bilayer with SnS on top of ZrNBr by r²SCAN+rVV10 with HSE06 band edges (remark: this method failed a lab check: barrier for holes) -> band offset VBM(ZrNBr) − VBM(SnS) -1.94 eV
Ga3AsSe3 (Cm, #8) by r²SCAN+rVV10 and r²SCAN -> average LO phonon energy 25 meV
ZnAgPdHf (F-43m, #216) by PET-OMAD-S (machine-learned potential) -> lowest zone-centre optic mode frequency (negative when imaginary) 105.0 1/cm
Al3AgMg (P2_1/m, #11) by DFT (r2SCAN) -> interband imaginary permittivity ε″ at 3 eV 12, interband imaginary permittivity ε″ at 5 eV 2.2